DFT results

| Crystal | Symmetry | Case | Method | Remark | Result |
|---|---|---|---|---|---|
| Ni3Ge | Pmmn | - | r2SCAN | - | reflectivity (450 nm) 49 %; reflectivity (550 nm) 57 %; reflectivity (633 nm) 60 %; reflectivity (650 nm) 60 % |
| Mg3K2S4 | P2/c, No. 13 | - | r²SCAN+rVV10 | - | closest Mg–S contact distance 2.41 Å; closest K–S contact distance 3.29 Å |
| D022 trinickel aluminide | - | - | MACE-MPA-0 (machine-learned potential) | - | lowest zone-centre optic mode frequency (negative when imaginary) 173.8 1/cm |
| WTi | Amm2, No. 38 | - | LAK | - | density of electronic states g(E) within roughly 0.2 eV on either side of the Fermi level 0.934 states/eV per atom |
| In2BaP2 | P2_1/m, No. 11 | - | r²SCAN+rVV10 | - | mean Ba on-site force constant 61 N/m; mean In on-site force constant 115 N/m; mean P on-site force constant 114 N/m |
| LaLi2NaAs2 | P-3m1, No. 164 | - | r2SCAN | - | zz component of the As electric-field-gradient tensor in its principal axis system 1.57 ×10²¹ V/m²; As-site field-gradient asymmetry parameter 0.00; absolute value of eQV_zz/h at the arsenic nucleus 11.8 MHz; highest As NQR frequency 5.89 MHz |
| Ca2CuO3 (dicalcium cuprate) | Immm, No. 71 | uniaxial strain ε = +1.5% along [001] | TPSS | - | density of electronic states g(E) within roughly 0.2 eV on either side of the Fermi level 0.123 states/eV per atom |
| ZnAuYLa | P4mm, No. 99 | - | r2SCAN | - | net spin moment with SOC 0.20 μB per formula unit |
| GaZn2Y | Cmcm, No. 63 | - | r2SCAN | - | V/N 18 Å³/atom |
| Ir2Mg2Sr | I4/mmm, No. 139 | - | r2SCAN | - | E_form -0.3 eV/atom |
| Ag6PtPd2 | C2/m, No. 12 | - | r2SCAN | - | average interband contribution to Im(ε) in the 800–2500 nm range 28 |
| Zn2Co2Si | P-3m1, No. 164 | - | HISS | - | calculated E_gap 0.0 eV |
| CeMo2O8 | P-3m1 | - | r²SCAN+rVV10 | - | oxygen 2p occupation number per atom 4.6; centre of gravity of the occupied O 2p states with respect to the top of the valence band -1.63 eV |
| Co4FeTi5 | P4/mmm, No. 123 | - | r2SCAN | - | titanium 3d occupation number per atom 2.9; titanium 3d band centre (filled states only, Fermi level at zero) -2.33 eV; iron 3d occupation number per atom 6.9; iron 3d band centre (filled states only, Fermi level at zero) -2.00 eV; cobalt 3d occupation number per atom 7.8; cobalt 3d band centre (filled states only, Fermi level at zero) -2.64 eV |
| CuTh2 | I4/mcm, No. 140 | - | r2SCAN | - | mean net atomic charge of Th from Bader analysis 0.51 e; mean net atomic charge of Cu from Bader analysis -1.02 e |
| Ba2LaRuO6 | R-3 | - | B1WC | not the ground state | calculated E_gap 1.9 eV |